Computed values

Crystal; Space group; Method; Result
WRuIr₆; #123; r2SCAN; worst-axis ρ_0λ 6.90 ×10⁻¹⁶ Ω m²
Sr₃Rh₂Au₂Ge₄; #71; r2SCAN; worst-axis ρ_0λ 67.2 ×10⁻¹⁶ Ω m²
Nb₃Mo₃B₄; #38; r2SCAN; worst-axis ρ_0λ 16.3 ×10⁻¹⁶ Ω m²
Ba₃AgIn₃; #12; r2SCAN; worst-axis ρ_0λ 42.0 ×10⁻¹⁶ Ω m²
Ag₂ScSn₃Te₆; #12; r2SCAN+rVV10; worst-axis ρ_0λ 53.5 ×10⁻¹⁶ Ω m²
Ti₂PdBi; #164; r2SCAN+rVV10; worst-axis ρ_0λ 28.3 ×10⁻¹⁶ Ω m²
YZn2In2; I4/mmm; r2SCAN; worst-axis ρ_0λ 32.4 ×10⁻¹⁶ Ω m²
Y₈CoAg₂; #8; r2SCAN; "worst-axis ρ_0λ 55.2 ×10⁻¹⁶ Ω m²; spin polarization of the current 4 %"
NbGe₂; #139; r2SCAN; worst-axis ρ_0λ 17.5 ×10⁻¹⁶ Ω m²
Ca₄RuGa; #15; r2SCAN; worst-axis ρ_0λ 86.6 ×10⁻¹⁶ Ω m²
Sc₃Zr₃Al₂; #47; r2SCAN; worst-axis ρ_0λ 31.6 ×10⁻¹⁶ Ω m²
Nb₂VMo₃; #123; r2SCAN; worst-axis ρ_0λ 8.22 ×10⁻¹⁶ Ω m²
La₃AuTe₂; #12; r2SCAN+rVV10; worst-axis ρ_0λ 54.4 ×10⁻¹⁶ Ω m²
ZrZn₅; #65; r2SCAN; worst-axis ρ_0λ 14.2 ×10⁻¹⁶ Ω m²
ordered NiTe₀.₅Se₀.₅; #8; r2SCAN; worst-axis ρ_0λ 49.3 ×10⁻¹⁶ Ω m²
HfNb₂Al; #11; r2SCAN; worst-axis ρ_0λ 26.2 ×10⁻¹⁶ Ω m²
YNiRhGa2; P4/nmm; r2SCAN; worst-axis ρ_0λ 21.6 ×10⁻¹⁶ Ω m²
ScCu₆Al₆; #71; r2SCAN; worst-axis ρ_0λ 18.0 ×10⁻¹⁶ Ω m²
YNiRhSi₂; #119; r2SCAN; worst-axis ρ_0λ 24.4 ×10⁻¹⁶ Ω m²
Sn₂SbO₆; #136; r2SCAN; worst-axis ρ_0λ 41.8 ×10⁻¹⁶ Ω m²
Fr₂CuO₂; #139; r2SCAN+rVV10; "worst-axis ρ_0λ 325 ×10⁻¹⁶ Ω m²; spin polarization of the current -100 %"
Zr₃Cu₄Si₆; #139; r2SCAN; worst-axis ρ_0λ 52.1 ×10⁻¹⁶ Ω m²
ScAgSb₂; #129; r2SCAN; worst-axis ρ_0λ 53.8 ×10⁻¹⁶ Ω m²
NbCr₃Ga₂C₂; #156; r2SCAN; "worst-axis ρ_0λ 227 ×10⁻¹⁶ Ω m²; spin polarization of the current -8 %"
Co5Ir; Amm2; r2SCAN; "worst-axis ρ_0λ 11.0 ×10⁻¹⁶ Ω m²; spin polarization of the current 37 %"
Ca₃Rh₂Pt₂Ge₄; #71; r2SCAN; worst-axis ρ_0λ 38.6 ×10⁻¹⁶ Ω m²
Ti₄Pd₅Ag; #123; r2SCAN; worst-axis ρ_0λ 15.2 ×10⁻¹⁶ Ω m²
La₂MnIr₄Ga₃; #115; r2SCAN; worst-axis ρ_0λ 33.9 ×10⁻¹⁶ Ω m²
Ca₈Pt₃Au₂; #65; r2SCAN; worst-axis ρ_0λ 30.2 ×10⁻¹⁶ Ω m²
Pd₁₂Cu₆Ge; #148; r2SCAN; worst-axis ρ_0λ 20.6 ×10⁻¹⁶ Ω m²
Au3In; I4/mmm; r2SCAN; worst-axis ρ_0λ 11.0 ×10⁻¹⁶ Ω m²
LaRhC₂; #38; r2SCAN; worst-axis ρ_0λ 80.3 ×10⁻¹⁶ Ω m²